DFT results

[r2SCAN+U ΔSCF, scaled to measurement] SrGa4Se7 (space group Pmn2_1): est. first 4f-to-5d transition energy of Ce(III) in absorption = 2.91 eV
[r2SCAN+rVV10] monoclinic yttrium orthosilicate (10-1) covered by tetragonal Ti5Si4(100) (remark: this method failed a lab check: work of separation): work of separation per unit area = 1.89 J m⁻²
[DFT (r2SCAN)] Mn6RuPt (space group P4/mmm): V/N = 14 Å^3/atom
[r2SCAN shifted to the HSE06 gap] RbTlIrF6 (space group P-31c): no(589 nm) = 1.90, refractive index nc at 589 nm = 1.76
[DFT (r2SCAN)] yttrium dodecaboride on a zinc oxide (10-10) substrate: interface energy = -0.41 J m⁻²
[r2SCAN+rVV10 with HSE06 band edges] P21/c Bi2O3(10-1) on Fd-3m Si(100): ΔEv (Bi2O3 relative to Si) = -1.55 eV
[DFT (r2SCAN)] Ni2MnIn (space group Fm-3m), (100) surface, ending in half a plane of Ni over MnIn: work function φ = 4.0 eV
[r2SCAN+rVV10] Au2SCl2 (space group P-1): elastic tensor component C24 = 4.6 GPa, elastic tensor component C25 = -2.3 GPa, elastic tensor component C26 = -3.8 GPa, elastic tensor component C34 = -2.9 GPa, elastic tensor component C35 = 5.3 GPa, elastic tensor component C36 = -1.8 GPa
[DFT (r2SCAN)] PrMg2Cu9 (space group P63/mmc): V/N = 15 Å^3/atom
[DFT (r2SCAN)] Y2Be2GeO7 (space group P-42_1m), T/K = 600: frequency at which the normalised accumulated lattice thermal conductivity reaches 50% = 67 cm-1, frequency at which the normalised accumulated lattice thermal conductivity reaches 90% = 292 cm-1
[DFT (r2SCAN)] TiAgZn2 (space group P4/mmm): bulk resistivity times mean free path along the axis where the product is largest = 26.7 ×10⁻¹⁶ Ω m²
[DFT (r2SCAN)] YNb2Mn9 (space group C2/m): Bader volume averaged over Y sites = 15.3 Å^3, Bader volume averaged over Nb sites = 17.7 Å^3, Bader volume averaged over Mn sites = 15.4 Å^3